First-principles data

Measurements on undoped HfSiO4 (amorphous) find a band gap of 6.0 eV. With PBEsol, we obtain for a Re_Si center in zircon-type hafnium silicate (12.5% Re-doped) (remark: doubtful: the run may have ended in a false, metastable or unconverged electronic or spin state) a calculated max. energy gap near EF of 2.721 eV and a calculated energy gap between occupied and unoccupied states of 0.145 eV.